First-principles data

Task: estimate the DFT-PBE result for Li2AlB2 (P-6m2, No. 187).
Answer: net magnetic moment 0.00 μB/formula unit

Task: estimate the DFT-HSE06 result for Nd2BiO2 (I4/mmm) (remark: other calculations of this phase find no net moment).
Answer: magnetic moment 6.31 μB/formula unit

Task: estimate the DFT-PBEsol result for CoInCu (P3m1).
Answer: magnetic moment 0.00 μB/formula unit

Q: What does optB86b-vdW+SOC give for PtPd3Ni4 (I4/mmm, No. 139)?
A: The magnetic moment is 4.06 μB per formula unit.

Q: What does r²SCAN+SOC give for FePt2Ni (P4/mmm, No. 123)?
A: The total spin moment is 5.08 μB/formula unit.

Q: What does SOGGA give for Hf3FeIr2 (P4/mmm, No. 123) (remark: doubtful; another spin order may be lower)?
A: The total magnetic moment is 0.76 μB/formula unit.

Task: estimate the r²SCAN+rVV10 result for Sc4SbS3 (P6_3/mmc, No. 194).
Answer: total spin moment 0.00 μB/formula unit

Q: What does DFT-r2SCAN give for HfTe (P4/nmm, No. 129)?
A: The magnetic moment is 0.00 μB per formula unit.

Q: What does r²SCAN+rVV10 give for MnFe2Pt2Co5 (P4mm, No. 99) (remark: another spin order may be lower)?
A: The net moment is 18.90 μB/formula unit.

Q: What does DFT-HSE06 give for AlTaO4 (C2/m, No. 12)?
A: The total spin moment is 0.00 μB/formula unit.

Q: What does DFT-r2SCAN give for Ti2FeRh (Fm-3m, No. 225)?
A: The net magnetic moment is 0.83 μB/formula unit.

Q: What does B3LYP give for Cr2S3 (R-3, No. 148)?
A: The total spin moment is 0.00 μB per formula unit.

Q: What does DFT-PBEsol give for SmPdZn (P-62m, No. 189) (remark: other calculations of this phase find no net moment)?
A: The net magnetisation is 5.94 μB per formula unit.

Task: estimate the r²SCAN+U+rVV10 result for ZnMnCl4 (R-3m, No. 166).
Answer: magnetic moment 0.00 μB per formula unit

Task: estimate the DFT-r2SCAN result for Zn4BeO5 (I-4, No. 82).
Answer: net magnetic moment 0.00 μB/formula unit

Q: What does DFT (LDA) give for B2 MnNi (Pm-3m, No. 221)?
A: The net moment is 4.12 μB/formula unit.

Q: What does DFT-r2SCAN give for LiRuCuSi (F-43m)?
A: The total magnetic moment is 0.00 μB/formula unit.

Task: estimate the r²SCAN+rVV10 result for CsSc6Zr3Te12 (P-62m).
Answer: total spin moment per formula unit 0.00 μB

Q: What does DFT-PBEsol give for TiV2H6 (I4/mmm, No. 139)?
A: The net moment per formula unit is 0.00 μB.

Q: What does r²SCAN+rVV10 give for TlScS2 (R-3m)?
A: The total magnetic moment per formula unit is 0.00 μB.

Task: estimate the r²SCAN+rVV10 result for LiCdBi (F-43m, No. 216).
Answer: net magnetic moment 0.00 μB/formula unit

Q: What does DFT-r2SCAN give for Ni2AsO6 (P312, No. 149)?
A: The total magnetic moment per formula unit is 3.00 μB.

Q: What does DFT-r2SCAN give for CaHf5Pd (I4/mmm)?
A: The total spin moment is 0.00 μB/formula unit.

Task: estimate the DFT-HSE06 result for CaBeSiO4 (I-4).
Answer: magnetic moment 0.00 μB/formula unit